First-principles data

crystal, symmetry, system, method, two-signed thermopower at 600 K [uV/K]
CeNa2P2, P-3m1, "temperature: 600, doping: 21", r2SCAN meta-GGA, -737